Computed values

Calculations on tetragonal Hf3Te2 [I4/mmm, #139] with rVV10 yield a volume of 26 Å³ per atom.